monoclinic AcNpO4 (space group C2/c) by r²SCAN -> volume of the conventional unit cell (Z = 4) 377.0 Å³, volume per atom 15.71 Å³
BaGa2Se4 (space group Cccm) by vdW-DF-cx -> volume of the conventional unit cell 802.6 Å³, number of formula units Z 4, volume per atom 28.66 Å³
CsVCl6 (space group F-43m) by SCAN -> cell volume (32 atoms) 1037 Å³
rhombohedral Cs3Rb2AuBiSb (space group R3m) by DFT-LDA -> conventional cell volume (hexagonal axes) 941.9 Å³, number of atoms in the cell 24
tetragonal TiIrRuGe (space group I-4m2) by GGA-PBEsol -> unit cell volume (Z = 2) 111.8 Å³
Ti4Ta3VMn2 (space group Amm2) by HSE12s (remark: doubtful: it relaxed to a cell whose proportions differ from the given one's by over 8%) -> conventional cell volume 311.9 Å³, number of formula units Z 2
cubic Fe2NiSn (space group F-43m) by r²SCAN -> unit cell volume 215.1 Å³, number of formula units Z 4
orthorhombic Sr2Rh2Zn (space group Immm) by r²SCAN -> cell volume V (Z = 2) 224.2 Å³, volume per atom 22.42 Å³
trigonal In5AlP4As2 (space group P3m1) by r²SCAN -> cell volume V 308.4 Å³, number of formula units Z 1
CaZnOS (space group R3m) by r2SCANh -> unit cell volume (hexagonal axes) 208.4 Å³, number of atoms in the cell 12, volume per atom 17.37 Å³
B1 InN by optB88-vdW -> volume of the conventional unit cell 106.2 Å³, number of atoms in the cell 8
tetragonal WPt12Zn3 (space group P4/mmm) by r²SCAN -> cell volume (16 atoms) 238.6 Å³, volume per atom 14.91 Å³
orthorhombic ordered ZrSn0.5Si0.5O4 (space group Pmmm) by r²SCAN -> volume of the unit cell 138.1 Å³, number of atoms in the cell 12, volume per atom 11.51 Å³
tetragonal CaHf2Pt3 (space group P4/mmm) by GGA-PBEsol -> unit cell volume (Z = 1) 115.8 Å³, volume per atom 19.30 Å³
monoclinic Be4SiC3N8 (space group C2) by GGA-PBEsol -> volume of the conventional unit cell 314.4 Å³, number of atoms in the cell 32
monoclinic TiPt (space group P2_1/m) by r²SCAN -> unit cell volume 62.08 Å³, number of formula units Z 2, volume per atom 15.52 Å³
rhombohedral PbMn4S8 (space group R-3m) by r²SCAN -> volume of the conventional unit cell (hexagonal axes) 865.0 Å³, number of formula units Z 3
orthorhombic In2AlPAs2 (space group Imm2) by rev-vdW-DF2 -> cell volume (Z = 2) 314.8 Å³
Re2MoO9 (space group P4/mmm) by DFT-LDA -> volume of the conventional unit cell (12 atoms) 156.7 Å³
PrZrCl7 (space group Pc) by r2SCAN+rVV10 -> volume of the unit cell 1002 Å³, number of atoms in the cell 36
trigonal Ba3Hf2PbO9 (space group P-3m1) by DFT-LDA -> conventional cell volume 215.5 Å³, number of atoms in the cell 15
Hf3Ir3Co3AlIn2 (space group Imm2) by GGA-PBEsol -> volume of the unit cell 370.0 Å³, number of atoms in the cell 24
tetragonal BaAg2GaSe4 (space group I-42m) by MS0 -> cell volume 419.3 Å³, number of atoms in the cell 16
Ge2C (space group C222) by r²SCAN -> cell volume V 2928 Å³, number of formula units Z 52